Simulation summary

According to r2SCAN, AuGaSiO₅ in Cm, no. 8 has a volume of the unit cell (32 atoms) of 484.8 Å³.
At the optB88-vdW level, IrGa₂ in Fm3̄m, no. 225 shows a volume of the unit cell (Z = 4) of 211.7 Å³ and a volume per atom of 17.65 Å³.
According to r2SCAN, Sr₂ZrGeO₆ in P6₃/mmc, no. 194 has a volume of the unit cell of 521.2 Å³ and a number of atoms in the cell of 40.
According to PET-OMAD-S (machine-learned potential), SrCo₂Ge₂ in I4/mmm, no. 139 has a volume of the unit cell (10 atoms) of 168.6 Å³.
According to r2SCAN, ordered Mg₀.₇₅Hg₀.₂₅S₀.₂₅Se₀.₇₅ in Pm, no. 6 has a volume of the unit cell (8 atoms) of 208.6 Å³ and a volume per atom of 26.07 Å³.
At the r2SCAN level, Pd₅CuZn₃ in I4mm, no. 107 shows a volume of the unit cell of 249.5 Å³, a number of formula units Z of 2 and a volume per atom of 13.86 Å³.
At the r2SCAN level, Ba₄GeO in C2/c, no. 15 shows a volume of the unit cell (Z = 4) of 1063 Å³ and a volume per atom of 44.30 Å³.
At the HSE06 level, Pb₂HgSe₂Cl₂ in C2/m, no. 12 (remark: doubtful: it relaxed to a cell whose proportions differ from the given one's by over 8%) shows a volume of the unit cell (Z = 2) of 490.5 Å³.